Computed values

r²SCANh gives LiFe(SO4)F (lithium iron fluorosulphate) in #15 a unit cell volume of 695.7 Å³ and a number of formula units Z of 8.